crystal  space group  method  E_hull (compound itself excluded from the hull) [meV atom⁻¹]
NaSr2BrO6  C2/m, monoclinic  r2SCAN  72
Cr3Ir3SiP2  Amm2, orthorhombic  PBE  17